| Crystal | Symmetry | System | expt. | Theory | Remark | Result |
|---|---|---|---|---|---|---|
| tetragonal In6NiCa | #123 | - | - | r2SCAN | metallic, and in good metals electrons carry most of the heat | B/G ratio 2.28; longitudinal wave velocity 3.64 km s⁻¹; transverse wave speed cT 1.92 km s⁻¹; Debye-averaged speed of sound 2.14 km s⁻¹; TD 220 K; glass limit of κ_lat 0.50 W/mK |
| monoclinic SnS | #11 | (010) in-plane biaxial strain of +3% | unstrained SnS (α, orthorhombic): smallest direct gap 1.3 eV | HSE06 | - | calculated lowest direct bandgap 1.592 eV; elastic strain energy 4.427 meV atom⁻¹; ⟨σ∥⟩ (tension positive) 0.872 GPa |